Task: estimate the GGA-PBEsol result for trigonal Hf₂TiPt₉ (#164) (biaxially strained by -1.5% in the (0001) plane).
Answer: lowest q = 0 optical phonon frequency ν_opt (minus sign if imaginary) 75.16 1/cm